At the DFT-r2SCAN level, Al4 Ca2 Cu1 Ge2 (I4/mmm) shows a CIELAB lightness of 76, a CIE a* of 1, a yellowness (b*) of -8 and a chroma (C*_ab) of 8.
According to DFT-r2SCAN, In2 O1 Sc4 (I4/mmm) has a CIELAB lightness of 73, a CIE a* of 4, a yellowness (b*) of 2 and a chroma (C*_ab) of 5.
According to DFT-r2SCAN, Ce1 Ge1 Ir1 (Pnma) has a CIELAB lightness of 77, a CIE a* of -1, a yellowness (b*) of 5 and a chroma (C*_ab) of 5.
According to DFT-r2SCAN, Cu4 Dy3 Si4 (Immm) has a CIELAB lightness of 74, a CIE a* of 3, a yellowness (b*) of -1 and a chroma (C*_ab) of 3.
According to DFT-r2SCAN, Ge3 Mg2 Y2 (C2/m) has a CIELAB lightness of 73, a CIE a* of 3, a yellowness (b*) of 3 and a chroma (C*_ab) of 4.
According to DFT-r2SCAN, Cu2 Nb1 Sn4 Zr1 (P4mm) has a CIELAB lightness of 79, a CIE a* of -2, a yellowness (b*) of 3 and a chroma (C*_ab) of 4.
At the DFT-r2SCAN level, Ca2AuZn2As3 (P63/mmc) shows a CIELAB lightness of 71, a CIE a* of -4, a yellowness (b*) of -4 and a chroma (C*_ab) of 6.
According to DFT-r2SCAN, Au2 Sn1 Y2 (P4_2/mnm) has a CIELAB lightness of 82, a CIE a* of 1, a yellowness (b*) of 3 and a chroma (C*_ab) of 3.
At the DFT-r2SCAN level, Al1 Ca3 Cu2 Ni6 (R-3m) shows a CIELAB lightness of 81, a CIE a* of 1, a yellowness (b*) of 7 and a chroma (C*_ab) of 7.
According to DFT-r2SCAN, Ti2Ni3Si (P63/mmc) has a CIELAB lightness of 81, a CIE a* of -1, a yellowness (b*) of 1 and a chroma (C*_ab) of 1.